First-principles data

CaMnO2 in P4/mmm by r2SCAN+U shifted to the HSE06 gap -> energy at which direct absorption first reaches 1 per micrometre 4.29 eV, theoretical E_onset − E_g 0.57 eV, energy at which direct absorption first reaches 10 per micrometre 5.00 eV, direct optical absorption coefficient α at λ = 589 nm 0.00 per μm, ideal solar cell efficiency η (thickness L = 0.5 μm, direct absorption) 0.0 %
hexagonal Dy(OH)3 in P63/m by r2SCAN shifted to the HSE06 gap (remark: 4f levels left out) -> energy at which direct absorption first reaches 1 per micrometre 5.56 eV, theoretical E_onset − E_g 0.06 eV, energy at which direct absorption first reaches 10 per micrometre 6.61 eV, direct optical absorption coefficient α at λ = 589 nm 0.00 per μm, ideal solar cell efficiency η (thickness L = 0.5 μm, direct absorption) 0.0 %